Computed values

AuAgBa$_{4}$O [#63]
functional: DFT (r2SCAN)
states at the Fermi level: 0.64 per eV per atom

C$_{16}$H$_{24}$Br$_{2}$O$_{8}$ [#2]
functional: r2SCAN+rVV10
elastic constant (C44): 8.7 GPa
elastic constant (C55): 8.0 GPa
elastic constant (C66): 7.9 GPa
elastic constant (C14): 2.2 GPa
elastic constant (C15): 2.1 GPa
elastic constant (C16): 2.6 GPa

Zn$_{3}$PtBa$_{4}$ [#25]
functional: r2SCAN, harmonic
top of the phonon spectrum by r2SCAN: 150 cm⁻¹
lowest phonon among the waves that double the cell (negative if imaginary) by r2SCAN: 15 cm⁻¹
ratio of the lowest phonon gap's upper edge to its lower (1 if there is no gap) by r2SCAN: 1
root-mean-square displacement of Zn along one axis at 0 K by r2SCAN: 0.0558 Å
mean frequency of Zn's vibrations by r2SCAN: 101 cm⁻¹
mean force constant of Zn by r2SCAN: 43 N/m

GaNb$_{5}$As$_{2}$ [#140]
functional: DFT (r2SCAN)
shear modulus: 104 GPa
Young's modulus: 264 GPa
Poisson ratio: 0.27
density: 8.58 g/cm³
hydrostatic bulk modulus: 190 GPa
universal anisotropy index: 0.07

ZnBeGe2N4 [I-4], Zn vacancy
functional: hybrid DFT (HSE06)
transition level above valence band (0/-1): 1.15 eV
transition level below conduction band (0/-1): 2.68 eV
transition level above valence band (-1/-2): 1.62 eV
transition level below conduction band (-1/-2): 2.20 eV

IrSbTe [P213]
functional: DFT (r2SCAN)
electrons per atom (filled shells, Te 5s): 1.8
band centre from the valence band top (filled shells, Te 5s): -11.78 eV
electrons per atom (filled shells, Te 5p): 4.1
band centre from the valence band top (filled shells, Te 5p): -3.63 eV

MgPd4Sn5 [C2/m]
functional: DFT (r2SCAN)
absorption of a small sphere in water (400 to 700 nm): 17 μm²/μm³
absorption of a small sphere in water (700 to 1350 nm): 4.2 μm²/μm³

Mg$_{2}$TiO$_{5}$B [#55]
functional: r2SCAN+U
density: 3.54 g/cm³
energy above competing phases: -25 meV/atom

Al$_{0.4375}$Ga$_{0.5625}$As$_{0.4375}$P$_{0.5625}$/AlAs$_{0.6875}$P$_{0.3125}$ heterostructure grown on In$_{0.1875}$Al$_{0.8125}$P(001)
functional: HSE06 with spin–orbit coupling
electron barrier from the first layer into the second: -0.290 eV
hole barrier from the first layer into the second: 0.166 eV
computed first layer's gap: 2.037 eV
computed second layer's gap: 1.913 eV

AlGaInSb$_{3}$ [#9]
functional: MACE-MPA-0 (machine-learned potential)
lowest optical phonon at the zone centre (negative if imaginary): 42.27 cm⁻¹

Gd$_{2}$Ge$_{2}$O$_{7}$ [#92]
functional: DFT (r2SCAN)
mean phonon frequency (Gd): 140 cm-1
mean phonon frequency (Ge): 301 cm-1
mean phonon frequency (O): 445 cm-1

C$_{6}$H$_{4}$HgN$_{4}$S$_{2}$ [#15]
functional: r2SCAN+rVV10
mean Bader basin volume (Hg): 20.2 Å³
mean Bader basin volume (C): 9.9 Å³
mean Bader basin volume (N): 16.4 Å³
mean Bader basin volume (H): 6.1 Å³
mean Bader basin volume (S): 27.6 Å³

Tl4Ca3O9 [Cm]
functional: DFT (r2SCAN)
electronic permittivity by r2SCAN: 5.40

NaMn3Cl8 [C2/m]
functional: hybrid DFT (HSE06)
computed least direct gap: 2.10 eV

RuLiF$_{6}$(10-14) [#148], F termination above F, from the bulk band edges
functional: hybrid DFT (HSE06)
surface ionization energy: 10.59 eV

NbTaLi$_{2}$O$_{6}$ [#146], $\mathrm{Tm_{Li}}$ center, on the 3a site, fractional coordinates 0, 0, 0
functional: r2SCAN with HSE06 band edges
remark: further charges may be stable
zero phonon line (hole capture at charge +1): 4.29 eV
relaxation energy (hole capture at charge +1): 0.85 eV
mean phonon energy (hole capture at charge +1): 91 meV
lower bound on the Huang Rhys factor (hole capture at charge +1): 9.3
classical barrier to nonradiative capture (hole capture at charge +1): 3.49 eV
emission peak if radiative (hole capture at charge +1): 3.44 eV

In$_{2}$Tl$_{2}$SeS$_{3}$(001) [#42]
functional: r2SCAN+rVV10
remark: may be polar
surface energy: 0.77 J/m²

CoCl$_{3}$ [#148], 2D form, thickness of 3 layers
functional: rev-vdW-DF2
cleavage energy: 0.25 J/m²

Zr$_{2}$CN(100) [#123], a half layer of ZrC termination above ZrN
functional: DFT (r2SCAN)
outer atoms move out from slab middle (Zr): -0.27 Å
outer atoms move out from slab middle (C): -0.13 Å

Ba$_{4}$OCl$_{6}$ [#186]
functional: r2SCAN+rVV10
bulk modulus: 35 GPa

C$_{14}$H$_{14}$N$_{8}$S$_{4}$ [#14]
functional: r2SCAN+rVV10
electron density of states mass: 19 m_e
effective density of conduction states at 300 K: 2.1e+21 per cm³
distance to the next conduction band: 0.00 eV
hole mass: 40 m_e
hole density of states mass: 18 m_e
effective density of valence states at 300 K: 1.9e+21 per cm³

SnLiBr$_{3}$ [#36], 2D form, thickness of 2 layers
functional: r2SCAN+rVV10
surface electron affinity: 3.49 eV

Ba2Nd2Cu2Ti2O11 [P4/mmm], (112) surface, ending in Cu over O (out of TiO2), half a plane of Ba2O2, 2 O, TiO (out of TiO2) and Nd2O, from the bulk band edges
functional: DFT (r2SCAN)
remark: 4f levels left out
surface ionization energy: 4.66 eV

SnNbZr [#139]
functional: DFT (r2SCAN)
unscreened plasma energy of free electrons: 3.84 eV
least unscreened plasma energy over polarisations: 3.38 eV
lowest plasmon: 16.61 eV
plasmonic quality −ε1/ε2 at 633 nm: 0.09
sunlight absorbed by an opaque piece: 44 %
daylight through a 10 nm film: 23 %

Sr$_{2}$TeSe [#166]
functional: r2SCAN+rVV10
highest phonon frequency: 187 cm-1
highest longitudinal phonon frequency at gamma: 187 cm-1
mean phonon frequency: 108 cm-1
Debye temperature of the mean phonon frequency: 208 K
widest phonon gap: 0 cm-1
zero point energy: 20.1 meV/atom

LiCsTeCl$_{6}$ [#149]
functional: PET-MAD-S 1.6 (machine-learned potential)
formation energy: -1.42 eV per atom

Mg2Pd5GeSi2 [P4/mbm]
functional: DFT (r2SCAN)
plasma frequency: 3.86 eV
rms Fermi velocity: 4.94 ×10⁵ m/s
resistivity times mean free path: 17.8 ×10⁻¹⁶ Ω m²
lowest plasma frequency: 3.64 eV
highest plasma frequency: 4.26 eV
resistivity times mean free path along best axis: 16.3 ×10⁻¹⁶ Ω m²

Pd8Te [I4/mmm], +2% uniaxial strain along [001], other dimensions held
functional: DFT (r2SCAN)
density of states within about 0.2 eV of the Fermi level: 0.996 states/eV per atom
energy relative to the unstrained cell: 3.616 meV/atom
uniaxial stress, positive in tension: 3.643 GPa

CuInSnS4 [Imma], at 600 K
functional: DFT (r2SCAN)
frequency below which heat is carried (50%): 37 cm-1
frequency below which heat is carried (90%): 108 cm-1

SrY5In6 [Immm]
functional: DFT (r2SCAN)
colour CIELAB (L*): 82
colour CIELAB (a*): -2
colour CIELAB (b*): -1
colour CIELAB (C*): 3

PuAl$_{2}$N$_{3}$ [#36]
functional: DFT (r2SCAN)
density: 7.37 g/cm³
energy above competing phases: 139 meV/atom
cohesive energy: 5.60 eV/atom

MoV$_{6}$ [#12]
functional: DFT (r2SCAN)
plasma frequency: 3.91 eV
rms Fermi velocity: 2.58 ×10⁵ m/s
resistivity times mean free path: 9.23 ×10⁻¹⁶ Ω m²
lowest plasma frequency: 3.55 eV
highest plasma frequency: 4.35 eV
resistivity times mean free path along best axis: 7.98 ×10⁻¹⁶ Ω m²